* monoclinic Y4SbP2Se (space group P2/m): MACE-MPA-0 (machine-learned potential) unit cell volume 198.7 Å³, number of formula units Z 1, volume per atom 24.84 Å³
* hexagonal CsBC (space group P-6m2): PET-OMAD-S (machine-learned potential) volume of the unit cell (3 atoms) 43.43 Å³, volume per atom 14.48 Å³
* hexagonal NiVP2 (space group P63/mmc): r²SCAN cell volume 102.6 Å³, number of formula units Z 2, volume per atom 12.82 Å³
* TaAlSi (space group P3212): r²SCAN unit cell volume (Z = 3) 138.7 Å³, volume per atom 15.41 Å³
* NbBr2F2 (space group Immm): r2SCAN+D4 unit cell volume (Z = 4) 440.4 Å³, volume per atom 22.02 Å³
* cubic ordered Mo0.125W0.875 (space group Im-3m): GFN1-xTB (tight binding) unit cell volume (16 atoms) 275.3 Å³
* orthorhombic MgPdIn4 (space group Cmcm): r²SCAN unit cell volume 546.0 Å³, number of formula units Z 4
* orthorhombic TaTi2 (space group Cmmm): r²SCAN unit cell volume (12 atoms) 208.7 Å³
* tetragonal W2Ag2CuAl3 (space group P4mm): EAM (force field) cell volume V 130.6 Å³, number of atoms in the cell 8
* NaRh2NbO6 (space group C2/m): r²SCAN unit cell volume 268.6 Å³, number of formula units Z 2, volume per atom 13.43 Å³
* Sr2ZnN2 (space group I4/mmm): optB88-vdW volume of the unit cell (Z = 2) 190.7 Å³
* trigonal SrAlSiH (space group P3m1): r²SCAN volume of the unit cell (4 atoms) 76.54 Å³, volume per atom 19.13 Å³
* Ni6Si7Ge (space group Pm): PET-OMat-S (machine-learned potential) unit cell volume 185.5 Å³, number of formula units Z 1
* orthorhombic Mn2OTe (space group Pmm2): GGA-PBEsol unit-cell volume (4 atoms) 67.86 Å³
* orthorhombic Cs2TeI (space group Cmcm): r2SCAN+rVV10 unit cell volume 733.6 Å³, number of atoms in the cell 16
* Si3H3OBr7·2H2O (space group P1): r2SCAN+D4 cell volume V 441.0 Å³, number of formula units Z 1
* Rb2Np2Se5 (space group Cmce): r2SCAN+rVV10 cell volume 1044 Å³, number of atoms in the cell 36, volume per atom 29.01 Å³
* zinc-blende boron phosphide (space group F-43m): GGA-PBE cell volume V 94.28 Å³, number of formula units Z 4, volume per atom 11.78 Å³
* orthorhombic SnSi3O8 (space group Cmmm): rigid-ion Morse (force field) unit cell volume 220.6 Å³, number of formula units Z 2, volume per atom 9.191 Å³
* H4FeMnO4 (space group P2/m): rVV10 (remark: not the ground state) unit-cell volume 87.69 Å³, number of formula units Z 1
* monoclinic Al2GeO5 (space group C2/c): HSEsol unit cell volume (Z = 4) 282.6 Å³
* trigonal In2GaAs2Sb (space group P3m1): r²SCAN cell volume 171.7 Å³, number of formula units Z 1, volume per atom 28.62 Å³
* orthorhombic LiScTe2 (space group Imm2): r2SCAN+D3(BJ) unit cell volume 403.8 Å³, number of formula units Z 4
* Ba3CaIr2O8 (space group P-3m1): MACE-MPA-0 (machine-learned potential) unit cell volume 241.2 Å³, number of formula units Z 1